First-principles data

r2SCAN+rVV10 gives Li₂Tl₃InBr₆ (C2/m) an electron density of states mass of 0.72 m_e, an effective density of conduction states at 300 K of 1.5e+19 per cm³, a distance to the next conduction band of 0.38 eV, a hole mass of 0.64 m_e, a hole density of states mass of 1.4 m_e and an effective density of valence states at 300 K of 4e+19 per cm³.
r2SCAN predicts that tugtupite (Na₄BeAlSi₄O₁₂Cl) (at a temperature of 300 K) has a frequency below which heat is carried (50%) of 50 cm-1 and a frequency below which heat is carried (90%) of 296 cm-1.